Task: estimate the r²SCAN result for tetragonal La2ZrV2N6 [I4/mmm].
Answer: volume of the unit cell 277.4 Å³ and number of atoms in the cell 22

Q: What does GGA-PBEsol give for Hf2Nb3CN4 [Cm]?
A: The cell volume is 219.9 Å³ and the number of formula units Z is 2.

Task: estimate the PET-OMAD-S (machine-learned potential) result for cubic HfW [Fd-3m].
Answer: unit cell volume (16 atoms) 283.8 Å³ and volume per atom 17.74 Å³

Task: estimate the GGA-PBEsol result for trigonal CsLiHgF6 [P-31c].
Answer: cell volume V (18 atoms) 333.1 Å³